First-principles data

formula	space group	method	result
TiVMoMn	F-43m	DFT (r2SCAN)	states at the Fermi level per eV per atom of its element (Ti 3d) 1.10; states at the Fermi level per eV per atom of its element (V 3d) 0.60; states at the Fermi level per eV per atom of its element (Mo 4d) 0.45; states at the Fermi level per eV per atom of its element (Mn 3d) 1.02
Ti₆Mn₅Co	Immm, No. 71	DFT (r2SCAN)	states at the Fermi level per eV per atom of its element (Ti 3d) 0.44; states at the Fermi level per eV per atom of its element (Mn 3d) 0.79; states at the Fermi level per eV per atom of its element (Co 3d) 0.38
FeNi₂	Cmcm, No. 63	DFT (r2SCAN)	states at the Fermi level per eV per atom of its element (Fe 3d) 0.76; states at the Fermi level per eV per atom of its element (Ni 3d) 0.94
LaRhCu	P6̄m2, No. 187	DFT (r2SCAN)	states at the Fermi level per eV per atom of its element (La 5d) 0.47; states at the Fermi level per eV per atom of its element (La 4f) 0.055; states at the Fermi level per eV per atom of its element (Rh 4d) 0.56; states at the Fermi level per eV per atom of its element (Cu 3d) 0.23
ZrPd5In4	P4/mmm	DFT (r2SCAN)	states at the Fermi level per eV per atom of its element (Zr 4d) 0.82; states at the Fermi level per eV per atom of its element (Pd 4d) 0.21; states at the Fermi level per eV per atom of its element (In 5s) 0.090; states at the Fermi level per eV per atom of its element (In 5p) 0.33
ScIn₂	Pnma, No. 62	DFT (r2SCAN)	states at the Fermi level per eV per atom of its element (Sc 3d) 1.24; states at the Fermi level per eV per atom of its element (In 5s) 0.043; states at the Fermi level per eV per atom of its element (In 5p) 0.34
LaZn2AlSi	Imm2	DFT (r2SCAN)	states at the Fermi level per eV per atom of its element (La 5d) 0.36; states at the Fermi level per eV per atom of its element (La 4f) 0.13; states at the Fermi level per eV per atom of its element (Zn 3d) 0.008; states at the Fermi level per eV per atom of its element (Al 3p) 0.15; states at the Fermi level per eV per atom of its element (Si 3p) 0.22
rock salt scandium monosulfide	Fm3̄m, No. 225	DFT (r2SCAN)	states at the Fermi level per eV per atom of its element (Sc 3d) 0.88; states at the Fermi level per eV per atom of its element (S 3p) 0.066
Rh₈Sn	I4/mmm, No. 139	DFT (r2SCAN)	states at the Fermi level per eV per atom of its element (Rh 4d) 1.38; states at the Fermi level per eV per atom of its element (Sn 5s) 0.034; states at the Fermi level per eV per atom of its element (Sn 5p) 0.093
VMo4Rh5	Pmmm	DFT (r2SCAN)	states at the Fermi level per eV per atom of its element (V 3d) 1.20; states at the Fermi level per eV per atom of its element (Mo 4d) 0.63; states at the Fermi level per eV per atom of its element (Rh 4d) 0.36
CaZn5Al2	Immm	DFT (r2SCAN)	states at the Fermi level per eV per atom of its element (Ca 3d) 0.30; states at the Fermi level per eV per atom of its element (Zn 3d) 0.008; states at the Fermi level per eV per atom of its element (Al 3p) 0.37
Mn₂FeB₂	P4/mbm, No. 127	DFT (r2SCAN)	states at the Fermi level per eV per atom of its element (Mn 3d) 0.68; states at the Fermi level per eV per atom of its element (Fe 3d) 0.62; states at the Fermi level per eV per atom of its element (B 2p) 0.23
Sr₂Rh₄IrSb₃	P4̄m2, No. 115	DFT (r2SCAN)	states at the Fermi level per eV per atom of its element (Sr 4d) 0.31; states at the Fermi level per eV per atom of its element (Rh 4d) 0.62; states at the Fermi level per eV per atom of its element (Ir 5d) 0.87; states at the Fermi level per eV per atom of its element (Sb 5s) 0.024; states at the Fermi level per eV per atom of its element (Sb 5p) 0.36
GdRh₃B₂	P6/mmm, No. 191	DFT (r2SCAN)	states at the Fermi level per eV per atom of its element (Gd 5d) 0.56; states at the Fermi level per eV per atom of its element (Gd 4f) 0.043; states at the Fermi level per eV per atom of its element (Rh 4d) 0.51; states at the Fermi level per eV per atom of its element (B 2p) 0.29
NiSn₂Te₂F₂	P4̄m2, No. 115	DFT (r2SCAN)	states at the Fermi level per eV per atom of its element (Ni 3d) 1.28; states at the Fermi level per eV per atom of its element (Sn 5s) 0.089; states at the Fermi level per eV per atom of its element (Sn 5p) 0.14; states at the Fermi level per eV per atom of its element (Te 5s) 0.024; states at the Fermi level per eV per atom of its element (Te 5p) 0.64; states at the Fermi level per eV per atom of its element (F 2p) 0.037
Zr₄Zn₂C	Fd3̄m, No. 227	DFT (r2SCAN)	states at the Fermi level per eV per atom of its element (Zr 4d) 0.72; states at the Fermi level per eV per atom of its element (Zn 3d) 0.017; states at the Fermi level per eV per atom of its element (C 2p) 0.066